DFT results

[r2SCAN] Bi3GdO16V4 (C222): volume = 14.2 Å^3/atom